Q: What does r²SCAN+U give for monoclinic LiFeBO3 in C2/c?
A: The unit cell volume (Z = 8) is 470.9 Å³.

Q: What does GGA-PBE give for PbSb2O6 in P-31m?
A: The unit cell volume is 141.3 Å³ and the number of formula units Z is 1.